First-principles data

PET-MAD-S 1.6 (machine-learned potential) run on Li2Na2P2Sr (space group R-3m, No. 166) finished: lowest zone-centre optic mode frequency (negative when imaginary) = 104.8 cm⁻¹, lattice thermal conductivity (κ_xx + κ_yy + κ_zz)/3 at 300 K = 2.469 W/mK, in-plane (⊥ c) lattice thermal conductivity at 300 K = 2.741 W/mK, lattice thermal conductivity κ_L along c at 300 K = 1.925 W/mK, isotopically pure lattice thermal conductivity κ_pure at 300 K, averaged over x, y and z = 2.474 W/mK
r2SCAN meta-GGA run on AgLa3Sn (space group C2/m, No. 12) finished: plasma frequency ω_p = 2.08 eV, RMS Fermi velocity = 2.49 ×10⁵ m/s, product of resistivity and mean free path = 30.4 ×10⁻¹⁶ Ω m², lowest free-carrier plasma energy = 1.84 eV, maximum plasma frequency = 2.27 eV, ρ × λ (best axis) = 25.7 ×10⁻¹⁶ Ω m²
HSE06 hybrid DFT run on CaCu3Ge4O12 (space group Im-3) finished: computed energy band gap = 3.84 eV
DFT (PBEsol) run on CaNbS3 (space group Pm-3m, No. 221) finished: ΔE_f = -1.22 eV/atom